Computed values

C<sub>16</sub>H<sub>14</sub>F<sub>3</sub>NO<sub>3</sub> in P-1, no. 2 by r2SCAN+rVV10 => m<sub>e</sub>* 3.90 m0
KNa2CuBr4 in Cmcm by r2SCAN+rVV10 => m<sub>e</sub>* 0.35 m0
Ag3AuTe2 in R32 by DFT-LDA (remark: doubtful) => m<sub>e</sub>* 0.29 m0
delta-CaTeO<sub>3</sub> by r2SCAN+rVV10 => m<sub>e</sub>* 2.20 m0
MgUF<sub>6</sub> in Fm-3m, no. 225 by r2SCAN+U => m<sub>e</sub>* 28.00 m0
WSeCl4 in P-1 by r2SCAN+D3(BJ) (remark: doubtful) => m<sub>e</sub>* 3.01 m0
SnBrI in Pnma, no. 62 by DFT-LDA => m<sub>e</sub>* 0.39 m0
BaGa2As2O7 in R32 by r2SCAN meta-GGA => m<sub>e</sub>* 1.76 m0
Al<sub>3</sub>N<sub>2</sub>P in Cmc2<sub>1</sub>, no. 36, lattice parameters set to Ga<sub>3</sub>N<sub>2</sub>P values by r2SCAN meta-GGA (remark: doubtful) => m<sub>e</sub>* 0.41 m0
GaSe2 in P1, +1.6% uniaxial strain along [100] by TASK => m<sub>e</sub>* 0.30 m0
BSiPN<sub>4</sub> in R3, no. 146 by MS0 => m<sub>e</sub>* 1.61 m0
Tb<sub>2</sub>SnS<sub>5</sub> in Pbam, no. 55 by r2SCAN meta-GGA => m<sub>e</sub>* 0.26 m0
Rb<sub>4</sub>InSbBr<sub>12</sub> in P4/mmm, no. 123 by r2SCAN+rVV10 => m<sub>e</sub>* 0.48 m0
Fr<sub>2</sub>KDyCl<sub>6</sub> in Fm-3m, no. 225 by r2SCAN+rVV10 => m<sub>e</sub>* 0.41 m0
ZnIn<sub>3</sub>AsTe<sub>4</sub> in P1, no. 1 by AK13 => m<sub>e</sub>* 0.20 m0
FrTlNiF<sub>6</sub> in Imma, no. 74 by r2SCAN+U => m<sub>e</sub>* 0.79 m0